Simulation summary

ZnLi$_2$GeS$_4$ in I$\bar{4}$, no. 82 was studied in DFT-HSE06 (remark: without LO-TO splitting), where its highest optical phonon frequency at Γ equals 390 1/cm.

Within DFT-r2SCAN, ScZr2FeCu2Al3 in Amm2 is found to have an electric field gradient V$_{zz}$ at Sc of -3.03 ×10²¹ V/m², an asymmetry parameter of the electric field gradient at Sc of 0.17, a magnitude of C$_Q$(Sc) of 16.1 MHz, a max. NQR freq. (Sc) of 3.44 MHz, an electric field gradient V$_{zz}$ at Zr of -4.67 ×10²¹ V/m² and an asymmetry parameter of the electric field gradient at Zr of 0.06.

Within r²SCAN+rVV10, La$_3$AsTe$_2$ in Immm, no. 71 is found to have a dip position in the reflection spectrum of 750 nm and a reflectance R(λ$_{dip}$) of 10 %.

Rb$_4$SeS in R$\bar{3}$m, no. 166 was studied in r²SCAN + spin-orbit coupling, where its valence-band spin splitting equals 0.00 meV, its k-linear spin-splitting coefficient of the valence band equals 0.00 eV Å, its conduction-band spin splitting equals 0.00 meV and its conduction band spin splitting parameter α$_c$ equals 0.00 eV Å.

Within DFT-r2SCAN, EuF3 in Pnma is found to have a magnetic polarization J of 1.37 T.

AuAg$_3$Sr$_2$Sb$_4$ in P$\bar{4}$m2, no. 115 was studied in r²SCAN+rVV10, where its interband contribution to ε$_2$ at 0.5 eV equals 35, its interband contribution to ε$_2$ at 0.75 eV equals 19, its interband contribution to ε$_2$ at 1 eV equals 8.2, its interband contribution to ε$_2$ at 1.25 eV equals 5.8, its interband contribution to ε$_2$ at 1.5 eV equals 5.7 and its interband contribution to ε$_2$ at 2 eV equals 11.

Sn$_2$ZnCuAs$_4$ in I$\bar{4}$, no. 82 was studied in r²SCAN+rVV10, where its ρλ along the worst axis equals 24.6 ×10⁻¹⁶ Ω m².

In3As2P in I-4m2 was studied in DFT (LDA), where its C$_{44}$ equals 39.45 GPa, its Hill-averaged Poisson ratio equals 0.297, its empirical Vickers hardness estimate equals 4.481 GPa, its polycrystalline longitudinal sound velocity equals 4.325 km s⁻¹, its shear sound speed (polycrystalline) equals 2.322 km s⁻¹ and its Debye temperature (elastic) equals 259.2 K.